At the r2SCAN meta-GGA level, La₃BiO₇ [Cmcm, orthorhombic] shows a conventional cell volume of 691.2 Å³, a number of atoms in the cell of 44 and a volume per atom of 15.71 Å³.
At the r2SCAN meta-GGA level, Ti₂In₂N [R3̄m, rhombohedral] shows a conventional cell volume (hexagonal axes, Z = 3) of 247.2 Å³.
According to r2SCAN meta-GGA, LaCd₅Sb₄ [P3̄m1, trigonal] has a conventional cell volume of 291.7 Å³ and a number of atoms in the cell of 10.
According to r2SCAN meta-GGA, Ti2V2GaC3 [P63/mmc] has a conventional cell volume of 176.3 Å³ and a number of atoms in the cell of 16.
According to r²SCAN+U+rVV10, CsCrCl3 [Cc] has a conventional cell volume (40 atoms) of 1066 Å³.
According to r2SCAN meta-GGA, TiRuIrIn [F4̄3m, cubic] has a conventional cell volume (Z = 4) of 247.5 Å³.
At the r2SCAN meta-GGA level, Hf3ZrPd12 [P4/mmm] shows a conventional cell volume of 253.3 Å³ and a number of formula units Z of 1.
At the r2SCAN meta-GGA level, ZrPdGe [Cmc21] shows a conventional cell volume (Z = 4) of 213.1 Å³.
At the r2SCAN meta-GGA level, SrPd₅ [P6/mmm, hexagonal] shows a conventional cell volume of 111.4 Å³ and a number of atoms in the cell of 6.
At the r²SCAN+U level, manganese(IV) fluoride [P4₃32, cubic] shows a conventional cell volume of 982.2 Å³ and a number of formula units Z of 12.
At the HSE06 hybrid DFT level, Hg₂Pd₃ [C2/m, monoclinic] shows a conventional cell volume (Z = 2) of 170.0 Å³ and a volume per atom of 17.00 Å³.
According to Stillinger-Weber (force field), Cd₂Hg₂S₃Te [P3m1, trigonal] has a conventional cell volume of 215.9 Å³ and a number of formula units Z of 1.
According to r²SCAN+rVV10, Li₂CuBr₂Cl [P3m1, trigonal] has a conventional cell volume of 266.2 Å³ and a number of formula units Z of 2.
At the HSEsol level, Cs₄Sb₂Br₃Cl₉ [R3m, rhombohedral] shows a conventional cell volume (hexagonal axes) of 1746 Å³, a number of formula units Z of 3 and a volume per atom of 32.34 Å³.
According to r2SCAN meta-GGA, Au4In2Si [P21/m] has a conventional cell volume of 290.2 Å³ and a number of atoms in the cell of 14.
According to r2SCAN meta-GGA, MoGa₂B [P4/nmm, tetragonal] has a conventional cell volume (8 atoms) of 117.4 Å³.
According to r²SCAN+U, Sr₃Ni₂O₆ [R3̄c, rhombohedral] has a conventional cell volume (hexagonal axes) of 839.5 Å³, a number of formula units Z of 6 and a volume per atom of 12.72 Å³.
According to PET-MAD-S 1.6 (machine-learned potential), Mg₂PdPtH₈ [C2/m, monoclinic] has a conventional cell volume (24 atoms) of 226.1 Å³.
According to optB86b-vdW, Mg₂Cu [Fddd, orthorhombic] has a conventional cell volume (Z = 16) of 859.2 Å³ and a volume per atom of 17.90 Å³.
At the DFT (PBEsol) level, Ir₃Rh₂ [I4/mmm, tetragonal] shows a conventional cell volume of 138.4 Å³, a number of formula units Z of 2 and a volume per atom of 13.84 Å³.
According to PET-OMAD-S+D3(BJ) (machine-learned potential), Sn₃S₅Se [P3m1, trigonal] has a conventional cell volume of 193.0 Å³ and a number of atoms in the cell of 9.
At the r²SCAN+D3(BJ) level, As3PSe6 [Pm] shows a conventional cell volume of 235.9 Å³, a number of formula units Z of 1 and a volume per atom of 23.59 Å³.
At the PET-OMAD-S (machine-learned potential) level, Ga₂Al [C2/m, monoclinic] shows a conventional cell volume of 102.8 Å³ and a number of formula units Z of 2.
At the r2SCAN meta-GGA level, Gd₆PdGa₃ [Immm, orthorhombic] shows a conventional cell volume (40 atoms) of 1029 Å³.